First-principles data

Ca2Au3Ga4Bi in P-4m2
functional: DFT-r2SCAN
real permittivity ε′ at 633 nm: -7.8
dielectric loss factor ε″ at 633 nm wavelength: 19

film of cubic Co<sub>2</sub>MnSi (110) on cubic SiC<sub>2</sub>N<sub>4</sub> (110)
functional: r2SCAN+rVV10
remark: this method failed a lab check: work of separation
ideal work of separation: 0.42 J m-2

tetragonal Ti<sub>2</sub>Pt<sub>2</sub>AlSb(112) surface in I-42d, AlSb termination above Pt, from the bulk band edges
functional: DFT-r2SCAN
surface IP: 5.04 eV

monoclinic CsRbK<sub>2</sub>I<sub>4</sub> in P2/m, pressurized to 1 GPa
functional: DFT-r2SCAN
remark: without LO-TO splitting
maximum zone-center phonon frequency (no LO-TO splitting): 128 1/cm

tetragonal Be<sub>2</sub>GeSiP<sub>4</sub> in I-4, Al substitutional on Be, 2c site (0, 0.5, 0.25)
functional: r2SCAN with HSE06 band edges
(0/+1) donor level above the valence band: 1.53 eV
(0/+1) donor level below the conduction band: 0.04 eV

trigonal Sr<sub>2</sub>MgS<sub>3</sub> in P-3m1
functional: r2SCAN with spin–orbit coupling
spin-orbit splitting energy Δ<sub>0</sub> of the valence band: 0.097 eV
VB spin splitting: 0.00 meV
valence-band spin-splitting strength α<sub>v</sub>: 0.00 eV Å
conduction band spin-splitting energy: 0.00 meV
CB spin-splitting coefficient α: 0.00 eV Å

tetragonal MoPd<sub>12</sub>Zn<sub>3</sub> in P4/mmm
functional: DFT-r2SCAN
N(E<sub>F</sub>): 0.73 per eV per atom

monoclinic In<sub>2</sub>GaF<sub>6</sub> in C2/m
functional: DFT-r2SCAN
width of the photon-energy range with hyperbolic dispersion: 2.48 eV
mean interband ε″ (800–2500 nm): 0.00

hexagonal Zn<sub>3</sub>Ga<sub>3</sub>Sn in P6<sub>3</sub>/mmc
functional: DFT-r2SCAN
unscreened Drude ħω_p: 6.95 eV
lowest bare plasma energy over all polarisations: 6.36 eV
energy of the lowest plasmon mode: 13.21 eV
plasmonic figure of merit −ε′/ε″ at 633 nm: 1.5
solar energy absorption of an opaque layer: 16 %
luminous transmittance T<sub>lum</sub> for a 10 nm thin film: 9 %

tetragonal BaTiO<sub>3</sub>, Ru substitutional on Ba
functional: DD-RSH-CAM
remark: further charges may be stable; By its imaginary polar vibration the perfect crystal would distort at 0 K, and these numbers are for the undistorted form
(−1/0) acceptor level above the valence band: 3.53 eV
(−1/0) acceptor level below the conduction band: 0.81 eV
(−2/−1) double acceptor level above the valence band: 4.17 eV
(−2/−1) double acceptor level below the conduction band: 0.17 eV

tetragonal ordered Hf<sub>0.5</sub>Zr<sub>0.5</sub>Hg in P4mm
functional: MACE-MPA-0 (machine-learned potential)
remark: doubtful: the cell is unstable against strain in DFT
C11: 95.83 GPa
C12: 103.0 GPa
C13: 74.17 GPa
C33: 105.8 GPa
C44: 36.30 GPa

orthorhombic MgMoTeO<sub>6</sub> in P2<sub>1</sub>2<sub>1</sub>2, Mg on the Te site
functional: r2SCAN+rVV10 with HSE06 band edges
remark: further charges may be stable
luminescence band width at room temperature for capture of an electron by the defect with charge -1: 0.72 eV

KCuS in Pnma, interstitial K
functional: r2SCAN+rVV10 with HSE06 band edges
(0/+1) donor level above the valence band: 2.73 eV
(0/+1) donor level below the conduction band: 0.21 eV

amorphous SiO2/largely crystalline HfO2 with an oxide layer of 50% Dy and 50% Pa
functional: DFT-r2SCAN
remark: a learned potential made the glass
threshold voltage shift ΔV<sub>th</sub>: -0.192 V
additional thickness: 2.935 Å
energy per cation relative to the crystalline oxide: 0.032 eV

AlB4N5 in R3m, +0.5% biaxial strain in the (0001) plane
functional: PET-OMat-S+D3(BJ) (machine-learned potential)
cell volume per atom: 6.8 Å³/atom

tetragonal Sr<sub>2</sub>In<sub>2</sub>O<sub>5</sub> in P4/mmm
functional: DFT-HSE06
ΔE<sub>f</sub>: -2.04 eV/atom

La6Ir2PtN in P21/c, 193Ir Mössbauer spectrum
functional: DFT-r2SCAN
Ir Mössbauer shift δ (w.r.t. Ir metal): 2.71 mm/s

orthorhombic Cs<sub>2</sub>MnGaS<sub>4</sub> in Fddd
functional: r2SCAN+rVV10
average QTAIM charge of Cs: 0.83 e
average QTAIM charge of Mn: 1.22 e
average QTAIM charge of Ga: 1.28 e
average QTAIM charge of S: -1.04 e

Mg2CdZnSe4 in I-42m, Li on Cd's site
functional: r2SCAN+rVV10 with HSE06 band edges
remark: further charges may be stable
zero-phonon line for electron capture in charge state 0: 2.10 eV
lattice relaxation energy for electron capture by the 0 charge state: 0.65 eV
average phonon energy ⟨ħω⟩ for electron trapping at a defect of charge 0: 24 meV
lower-bound Huang-Rhys factor for capture of an electron by the defect with charge 0: 26.9
classical ΔE<sub>b</sub> for nonradiative electron capture at charge 0: 0.81 eV
PL peak position for radiative electron capture by the 0 charge state: 1.45 eV

orthorhombic Ce<sub>2</sub>Co<sub>2</sub>Si<sub>5</sub>Ge in Amm2
functional: DFT-HSE06
cell volume per atom: 15.8 Å³/atom

orthorhombic Sr<sub>2</sub>CaN in Immm
functional: r2SCAN+rVV10
cell volume per atom: 32.2 Å³/atom

Fm-3m InTe(100) on P42/mnm ZnF2(100)
functional: r2SCAN+rVV10 with HSE06 band edges
remark: this method failed a lab check: a barrier's change between two metals on one substrate
E<sub>c</sub> − E<sub>F</sub> at the interface: 0.496 eV
E<sub>F</sub> − E<sub>v</sub> at the interface: 5.66 eV

monoclinic C<sub>8</sub>H<sub>6</sub>CaO<sub>5</sub> in P2<sub>1</sub>/c
functional: r2SCAN+rVV10
energy above hull (E<sub>hull</sub>): 144 meV/atom
cohesive energy: 5.44 eV/atom
calculated density: 1.73 g cm⁻³

monoclinic AlNSBr<sub>3</sub> in P2<sub>1</sub>/c
functional: r2SCAN+rVV10
cell volume per atom: 26.9 Å³/atom